{"compound": "tetragonal In3HfSc2", "space_group": "P4/mmm, No. 123", "method": "GGA-PBEsol", "lowest ω_opt(Γ) (< 0 if imaginary) [cm-1]": 65.31, "ab-plane electron-phonon resistivity at room temperature [μΩ cm]": 19.24, "c-axis resistivity due to electron-phonon scattering at room temperature [μΩ cm]": 42.95, "EPC constant λ": 0.224, "electron MFP at room temperature [nm]": 6.901}
{"compound": "(01-12)-oriented rhombohedral IrSr3O6 surface", "space_group": "R-3, No. 148", "system": "Sr-terminated, with 2 O, Sr and 2 O beneath", "method": "r²SCAN", "surface energy σ [J m⁻²]": 0.91}
{"compound": "(10-11)-oriented trigonal Pb2PoO6 surface", "space_group": "P-31m, No. 162", "method": "r²SCAN", "surface energy σ [J m⁻²]": 0.59}
{"compound": "orthorhombic NiCoCr2Ta2", "space_group": "Amm2, No. 38", "method": "r²SCAN", "absolute local spin moment on Co including SOC [Bohr magnetons]": 1.28, "absolute local spin moment on Ni including SOC [Bohr magnetons]": 0.15, "net spin magnetic moment including spin–orbit interaction [μB per formula unit]": 1.95}
{"compound": "monoclinic MoNbSr2O6", "space_group": "C2/m, No. 12", "method": "r2SCAN+U and HSE06", "maximum polar LO phonon wavenumber [cm-1]": 734}
{"compound": "BaMg2Sb2(10-11)/Ca4P2O(110) junction", "method": "r2SCAN+rVV10 with HSE06 band edges", "VBO (BaMg2Sb2 relative to Ca4P2O) [eV]": 0.31, "CBO (BaMg2Sb2 relative to Ca4P2O) [eV]": -0.56}
{"compound": "tetragonal InCuBr4", "space_group": "I-4, No. 82", "method": "MS-PBEl", "theoretical E_gap [eV]": 1.42}
{"compound": "monoclinic PaSm2Na2S6", "space_group": "C2/m, No. 12", "method": "r2SCAN+rVV10", "volume per atom [Å³ per atom]": 25.4}
{"compound": "trigonal V3K6Cl14", "space_group": "P3, No. 143", "method": "r2SCAN+U+rVV10", "spontaneous magnetization [T]": 0.13}
{"compound": "monoclinic ordered In0.5Ga0.5S0.25Te0.75", "space_group": "Pm, No. 6", "method": "MGGAC", "directionally averaged hole effective mass (harmonic mean) [m_e]": 0.441}
{"compound": "alpha-Al2SrO4", "system": "lanthanum dopant on a strontium site, Wyckoff position 2a at (0.2, 0, 0.03), chemical potentials most favourable to the defect", "method": "r2SCAN with HSE06 band edges", "remark": "further charges may be stable", "formation energy ΔE_f with the Fermi level at the center of the bandgap [eV]": -1.11}
{"compound": "tetragonal Sc4SiS3", "space_group": "I4/mmm, No. 139", "system": "interstitial carbon atom", "method": "r²SCAN", "C binding energy (one added atom) [eV]": -2.27, "effective volume of one added carbon atom [Å³]": 13.4, "change in the cell's net magnetic moment due to a single carbon interstitial [Bohr magnetons]": 0.00}
{"compound": "monoclinic Bi2Ag", "space_group": "C2/m, No. 12", "method": "r2SCAN+rVV10", "EFG tensor eigenvalue V_zz for Ag [×10²¹ V/m²]": -3.61, "EFG asymmetry parameter η at the Ag site": 0.54, "EFG tensor eigenvalue V_zz for Bi [×10²¹ V/m²]": -18.1, "EFG asymmetry parameter η at the Bi site": 0.85, "unsigned quadrupole coupling constant (QCC) of Bi [MHz]": 185, "highest nuclear quadrupole resonance frequency of bismuth [MHz]": 28.9}
{"compound": "rhombohedral Ga2AuLa", "space_group": "R-3m, No. 166", "system": "silicon dopant on a gallium site, substituted fraction x = 1/16", "method": "r²SCAN", "density of states within about 0.4 eV of the Fermi energy [states/eV per atom]": 0.420}
{"compound": "CaRh2O4", "space_group": "Pnma", "method": "r²SCAN", "number of electrons in occupied 4d states per Rh atom": 7.3, "centroid of the occupied Rh 4d PDOS (E_VBM = 0) [eV]": -2.62, "number of electrons in occupied 2p states per O atom": 5.0, "centroid of the occupied O 2p PDOS (E_VBM = 0) [eV]": -4.64}
{"compound": "InCrCl2F", "space_group": "P4/mmm", "method": "HSE", "size of the largest magnetic moment inside any chromium atomic sphere [Bohr magnetons]": 3.09}